Crystal & Symmetry & Functional & Result \\
\hline
monoclinic Tl$_{2}$PbSe$_{3}$ & C2/m, monoclinic & PET-OMAD-S (machine-learned potential) & unit cell volume (24 atoms) 648.8 Å³ \\
trigonal VWSi$_{2}$C$_{4}$ & P3m1, trigonal & PBEsol & unit cell volume 88.36 Å³; number of atoms in the cell 8; volume per atom 11.05 Å³ \\
rock salt cesium chloride & - & r2SCAN & unit cell volume (8 atoms) 344.3 Å³; volume per atom 43.04 Å³ \\
rock salt lead telluride & Fm$\bar{3}$m, cubic & PBEsol & cell volume 267.1 Å³; number of atoms in the cell 8 \\
IrAsTe & Pmn21 & r²SCAN+D4 & cell volume 122.6 Å³; number of atoms in the cell 6 \\
tetragonal WMo$_{3}$ & P4/mmm, tetragonal & PET-OMAD-S (machine-learned potential) & unit-cell volume (4 atoms) 61.69 Å³; volume per atom 15.42 Å³ \\
HfSnO4 & P-3m1 & LDA & unit cell volume 77.37 Å³; number of formula units Z 1 \\
tetragonal ZnCd$_{4}$Se$_{5}$ & I$\bar{4}$, tetragonal & PBEsol & unit cell volume 536.9 Å³; number of formula units Z 2 \\